With PET-OMat-S (machine-learned potential), we obtain for NiCu2Ru6 [Immm] a volume of the conventional unit cell of 235.6 Å³ and a number of formula units Z of 2.
With PET-OMat-S+D3(BJ) (machine-learned potential), we obtain for MgZn3O4 [I-42m] a volume of the conventional unit cell (16 atoms) of 193.1 Å³.
With DFT (PBE), we obtain for NbSe2Cl2 [P-1] a cell volume V (Z = 2) of 278.5 Å³.
Calculations on Ni10Au2InCo3 [Pmmm] with DFT (PBEsol) yield a unit cell volume of 189.8 Å³, a number of formula units Z of 1 and a volume per atom of 11.86 Å³.
With DFT (PBEsol), we obtain for HfTi2Ir2PdZnIn2 [Amm2] a cell volume of 299.8 Å³ and a number of atoms in the cell of 18.
With r2SCAN+U, we obtain for CuFeCl4 [P-42c] a unit cell volume (12 atoms) of 298.1 Å³.
Calculations on BaMg3O4 [Pm-3m] with r2SCAN meta-GGA yield a unit cell volume of 108.2 Å³ and a number of atoms in the cell of 8.
Calculations on ordered K0.7Na0.3Cl [R-3m] with r2SCAN meta-GGA yield a cell volume V (hexagonal axes) of 1695 Å³ and a number of atoms in the cell of 60.
Calculations on wurtzite MgSe [P6_3mc] with r2SCANh yield a cell volume of 104.9 Å³, a number of formula units Z of 2 and a volume per atom of 26.22 Å³.
Calculations on γ′-Cu3Al with DFT (PBEsol) yield a volume of the unit cell of 95.59 Å³ and a number of formula units Z of 2.
Calculations on HgZn4S4Te [R3m] with r2SCAN meta-GGA yield a unit cell volume (hexagonal axes) of 675.2 Å³ and a number of atoms in the cell of 30.
Calculations on Cs2SnO3 [Cmcm] with r2SCAN+rVV10 yield a unit cell volume (Z = 4) of 501.1 Å³.
With r2SCAN meta-GGA, we obtain for VRu [P2/m] a unit cell volume of 80.58 Å³ and a number of formula units Z of 3.
With MEAM (force field), we obtain for CoMn3Ni4 [P4/mmm] (remark: not the ground state) a unit cell volume of 92.11 Å³ and a number of formula units Z of 1.
With DFT (PBEsol), we obtain for C3Si [Pmma] a conventional cell volume (Z = 2) of 63.77 Å³.
Calculations on W3MoS6Se2 [P3m1] with GFN1-xTB (tight binding) yield a unit cell volume (12 atoms) of 210.4 Å³.